Computed values

Fe5SiO8 (R3m, No. 160) was studied in r²SCAN+U, where its total spin moment equals 12.00 μB/formula unit.
SiNI (Pca21, No. 29) was studied in r²SCAN+D4, where its total spin moment equals 0.00 μB/formula unit.
CdMnO2 (Pmmm, No. 47) was studied in r²SCAN, where its total spin moment equals 0.00 μB/formula unit.
HfNi15Zn4 (P4/mmm, No. 123) was studied in r²SCAN, where its total spin moment equals 5.84 μB/formula unit.
TiAl3-type VPt3 was studied in GGA-PBE (remark: not the ground state), where its total spin moment equals 0.64 μB/formula unit.
CoPd4Al5 (P4/mmm, No. 123) was studied in HISS, where its total spin moment equals 1.66 μB/formula unit.
Within r²SCAN, DyCuIn (P-62m, No. 189) (remark: 4f moments left out) is found to have a total spin moment of 0.00 μB/formula unit.
CoPt2Ni5 (Cmmm, No. 65) was studied in GGA-PBEsol (remark: another spin order may be lower), where its total spin moment equals 5.64 μB/formula unit.
Within r²SCAN, CoInSn2 (Immm) is found to have a total spin moment of 0.00 μB/formula unit.
SrCo2V2O8 (I41cd) was studied in r²SCAN+U, where its total spin moment equals 0.00 μB/formula unit.
MnFe2Zn4 (R-3m, No. 166) was studied in r²SCAN (remark: another spin order may be lower), where its total spin moment equals 8.14 μB/formula unit.
MgNiP2O7 (P21/c, No. 14) was studied in r²SCAN+U, where its total spin moment equals 0.00 μB/formula unit.
Within HSE, HgWO4 (C2/c) is found to have a total spin moment of 0.00 μB/formula unit.
Eu2ZnGe2OS6 (P-421m, No. 113) was studied in r²SCAN0, where its total spin moment equals 14.00 μB/formula unit.
Within r²SCAN+U, LiBa4MnW2O12 (P3m1) (remark: the magnetic order is undecided) is found to have a total spin moment of 0.00 μB/formula unit.
Ag2CrBr6 (R-3, No. 148) was studied in r²SCAN+rVV10+SOC (remark: another spin order may be lower), where its total spin moment equals 2.08 μB/formula unit.
Within GGA-PBEsol, Sr2MnTeO6 (I4/m, No. 87) (remark: not the ground state) is found to have a total spin moment of 4.99 μB/formula unit.
Within r²SCAN, ZrSi2 (Fddd) is found to have a total spin moment of 0.00 μB/formula unit.
CuCrSe2 (R3m) was studied in r²SCAN, where its total spin moment equals 0.00 μB/formula unit.
SnGeS2 (P21/m, No. 11) was studied in rev-vdW-DF2, where its total spin moment equals 0.00 μB/formula unit.
Within r²SCAN+U+rVV10, CoHPO3·H2O (Ama2, No. 40) is found to have a total spin moment of 0.00 μB/formula unit.
Within r²SCAN, La3Cu2S2 (R-3m, No. 166) is found to have a total spin moment of 0.00 μB/formula unit.
Within r²SCAN, CsInMo2O8 (P-3m1, No. 164) is found to have a total spin moment of 0.00 μB/formula unit.
Sc6Al2O (Fm-3m, No. 225) was studied in r²SCAN (remark: the magnetic order is undecided), where its total spin moment equals 0.00 μB/formula unit.